{"compound": "MgCoNi2C", "space_group": "P4/mmm", "method": "PBEsol", "lowest optical phonon at the zone centre (negative if imaginary) [cm⁻¹]": 135.1, "resistivity from phonons at 300 K (in the basal plane) [μΩ cm]": 76.42, "resistivity from phonons at 300 K (along c) [μΩ cm]": 59.30, "electron-phonon coupling constant λ": 1.192, "electrons' mean free path at 300 K [nm]": 3.558}
{"compound": "Er2Sn2O7", "space_group": "Fd-3m", "method": "r2SCAN", "mean Bader basin volume (Er) [Å³]": 12.8, "mean Bader basin volume (Sn) [Å³]": 9.9, "mean Bader basin volume (O) [Å³]": 13.2}
{"compound": "Nd3Ni2Sn7", "space_group": "No. 65", "method": "r2SCAN", "field gradient Vzz (Ni) [×10²¹ V/m²]": -0.57, "field gradient's asymmetry (Ni)": 0.88, "quadrupole coupling size (Ni) [MHz]": 2.22, "highest NQR line (Ni) [MHz]": 1.25}
{"compound": "KAgPaSe3", "space_group": "Cmcm", "method": "r2SCAN+rVV10 shifted to the HSE06 gap", "refractive index at 589 nm (along a)": 2.52, "refractive index at 589 nm (along b)": 2.30, "refractive index at 589 nm (along c)": 2.52}